We ran a fit to the RPA's screening (on r2SCAN's bands) on Be3TeSe2 (Cmc21) and found that its range-separation parameter of the model dielectric function is 1.25 Å⁻¹. We ran a fit to the RPA's screening (on r2SCAN's bands) on Ag<sub>2</sub>CdGeTe<sub>4</sub> (#121) and found that its range-separation parameter of the model dielectric function is 1.16 Å⁻¹. When BaSiAt (#82) is calculated with a fit to the RPA's screening (on r2SCAN's bands), the range-separation parameter of the model dielectric function is 1.08 Å⁻¹. We ran a fit to the RPA's screening (on r2SCAN's bands) on SrPtH<sub>4</sub> (#15) and found that its range-separation parameter of the model dielectric function is 1.28 Å⁻¹. We ran a fit to the RPA's screening (on r2SCAN's bands) on TaOBr3 (P21/m) and found that its range-separation parameter of the model dielectric function is 1.10 Å⁻¹. When tetradymite (Bi<sub>14</sub>Te<sub>13</sub>S<sub>8</sub>) is calculated with a fit to the RPA's screening (on r2SCAN's bands), the range-separation parameter of the model dielectric function is 1.16 Å⁻¹. When RbHf<sub>2</sub>(AsO<sub>4</sub>)<sub>3</sub> (#167) is calculated with a fit to the RPA's screening (on r2SCAN's bands), the range-separation parameter of the model dielectric function is 1.29 Å⁻¹. When Ga<sub>2</sub>SbAs (#122) is calculated with a fit to the RPA's screening (on r2SCAN's bands), the range-separation parameter of the model dielectric function is 1.18 Å⁻¹. When Sc2BrF5 (P4/mmm) is calculated with a fit to the RPA's screening (on r2SCAN's bands), the range-separation parameter of the model dielectric function is 1.26 Å⁻¹. When Al<sub>2</sub>Ti<sub>2</sub>SnGeSiO<sub>13</sub> (#143) is calculated with a fit to the RPA's screening (on r2SCAN's bands), the range-separation parameter of the model dielectric function is 1.39 Å⁻¹.